Computed values

Q: What does r2SCAN+rVV10 give for Tl6Br5F in C2/m, #12?
A: The CBM effective mass is 0.31 m₀.

Q: What does HSE06 with spin–orbit coupling give for holes in scheelite LaNbO4?
A: The Seebeck coefficient at 900 K and a carrier concentration of 1e+18 cm⁻³ is 862 μV/K, the Seebeck coefficient at 900 K and a carrier concentration of 1e+19 cm⁻³ is 663 μV/K, the Seebeck coefficient at 900 K and a carrier concentration of 1e+20 cm⁻³ is 465 μV/K and the Seebeck coefficient at 900 K and a carrier concentration of 1e+21 cm⁻³ is 266 μV/K.

Task: estimate the HISS result for Cd3MoN4 in Pmn21, #31.
Answer: theoretical band-gap energy 3.07 eV

Task: estimate the r2SCAN+rVV10 result for R-3c IrF3(10-14) with a Fm-3m HfO2(110) overlayer.
Answer: ideal work of separation (W_sep) 3.46 J m-2, minimum atom–atom distance between film and substrate 2.01 Å and interfacial dipole -2.98 eV

Task: estimate the GGA-PBEsol result for Ta3Ru in P4/mmm, #123 (remark: without LO-TO splitting).
Answer: ω_max(Γ) 199 cm^-1

Task: estimate the r²SCAN result for Ti3AlB4 in Pmmm, #47.
Answer: ΔE_f -0.92 eV/atom

Q: What does HSE06 with spin–orbit coupling give for free carriers (electrons) in CsMnO4 in Pnma, #62 (remark: The electrons are so heavy that they may hop rather than move in bands, which the calculation assumes)?
A: The Seebeck coefficient at 900 K and a carrier concentration of 1e+18 cm⁻³ is -853 μV/K, the Seebeck coefficient at 900 K and a carrier concentration of 1e+19 cm⁻³ is -655 μV/K, the Seebeck coefficient at 900 K and a carrier concentration of 1e+20 cm⁻³ is -456 μV/K and the Seebeck coefficient at 900 K and a carrier concentration of 1e+21 cm⁻³ is -257 μV/K.

Task: estimate the r2SCAN+rVV10 result for Y6C2Bi3 in I4/mmm, #139.
Answer: imaginary part of the interband dielectric function at 3 eV 13 and imaginary part of the interband dielectric function at 5 eV 9.6

Task: estimate the r²SCAN result for BaNd2O4 in Pnma, #62.
Answer: shear modulus μ 50.6 GPa, Young's modulus 130 GPa, negative ratio of transverse to axial strain 0.29, ρ 6.76 g/cm3, K 97.3 GPa and A_U 0.21

Task: estimate the r2SCAN shifted to the HSE06 gap result for LiLa2VO6 in P-1, #2.
Answer: long-wavelength limit of the optical refractive index n_∞ 1.99, electronic dielectric constant 3.98, optical constant n at 589 nm 2.04, zero-frequency electronic birefringence Δn(0) 0.071, birefringence at a wavelength of 589 nm 0.081 and Abbe number V_d 32

Task: estimate the r²SCAN result for the (10-10) face of Mn3N in P6322, #182.
Answer: work function 3.40 eV

Task: estimate the r2SCAN+rVV10 with HSE06 band edges result for the C2/m HgCdO2(100)/P63mc GaN(10-10) heterointerface.
Answer: valence band lineup (HgCdO2 measured from GaN) 0.49 eV and conduction band lineup (HgCdO2 measured from GaN) -0.86 eV

Q: What does r2SCAN+rVV10 give for CaLaI5 in Cmcm, #63?
A: The W_ad on Ag(001) (r²SCAN+rVV10) is 0.38 J m-2, the γ_int with Ag(001) (r²SCAN+rVV10) is 0.99 J m-2 and the W_ad/W_coh with Ag(001) (r²SCAN+rVV10) is 0.15.

Task: estimate the r2SCAN+U result for TlV(SO4)2 in R-3, #148.
Answer: mean Bader charge on thallium atoms 0.89 e, mean Bader charge on vanadium atoms 2.08 e, mean Bader charge on sulfur atoms 4.10 e and mean Bader charge on oxygen atoms -1.40 e

Q: What does r²SCAN give for BaSr4Tl5 in P4/mmm, #123?
A: The main component V_zz of the EFG tensor at Ba is -3.80 ×10²¹ V/m², the η_Q(Ba) is 0.00, the absolute value of eQV_zz/h at the barium nucleus is 21.7 MHz and the frequency of the uppermost Ba NQR line is 10.8 MHz.

Q: What does r2SCAN+U give for Ruddlesden-Popper K3Ni2F7 (at T = 300 K)?
A: The lattice contribution to the thermal conductivity is 2.7 W/mK, the isotope-pure lattice thermal conductivity (LTC) is 2.8 W/mK, the lattice thermal conductivity at a grain size of 100 nm is 2.3 W/mK, the phonon thermal diffusivity D_ph is 1.0 mm²/s, the ρc_v is 2.62 MJ/(m³ K) and the anharmonic phonon linewidth as a percentage of phonon frequency (weighted by heat capacity) is 4.1.

Q: What does r2SCAN+U+rVV10 give for In2GaCrCl6 in R-3, #148?
A: The atomic volume is 26.0 Å³ per atom.

Q: What does r²SCAN give for 99Ru Mössbauer spectroscopy of YRu2AlC in Cmcm, #63?
A: The Ru isomer shift relative to Ru metal is -0.06 mm/s, the e²qQ for Ru is -0.37 mm/s, the main component V_zz of the EFG tensor at Ru is -4.75 ×10²¹ V/m² and the η_Q(Ru) is 0.66.

Q: What does a dielectric-dependent hybrid with spin–orbit coupling give for the junction between β-Ga2O3 and β-Al1.25In0.5Ga0.25O3, (010) orientation, at the in-plane lattice constant of β-Al0.5Ga1.5O3 (remark: this method failed a lab check: barrier for holes)?
A: The valence band lineup (β-Ga2O3 measured from β-Al1.25In0.5Ga0.25O3) is 0.137 eV.

Q: What does r²SCAN give for CrNb3Se6 in P6322, #182?
A: The orbital-resolved DOS at E_F for Cr 3d (eV⁻¹ per Cr atom) is 0.57, the orbital-resolved DOS at E_F for Nb 4d (eV⁻¹ per Nb atom) is 0.37 and the orbital-resolved DOS at E_F for Se 4p (eV⁻¹ per Se atom) is 0.074.

Task: estimate the r²SCAN result for Rh3Ge2 in Cmcm, #63.
Answer: ΔE_f -0.48 eV/atom

Task: estimate the r2SCAN+rVV10 result for amorphous Si52Al30B10Ba8 oxide (remark: a learned potential made the glass).
Answer: mass density 2.738 g/cm3, Young's modulus 70.561 GPa, average coordination number of the cations 4.218, mean bond length ⟨d⟩ 1.815 Å and energy of formation -3.030 eV/atom

Q: What does r²SCAN give for Ti8C3O3N in R-3m, #166?
A: The ΔE_f is -1.85 eV/atom.

Q: What does r²SCAN give for MgAl2S4 in I-4, #82?
A: The shear modulus μ is 24.0 GPa, the Young's modulus is 61.1 GPa, the negative ratio of transverse to axial strain is 0.27, the ρ is 2.21 g/cm3, the K is 44.4 GPa and the A_U is 1.4.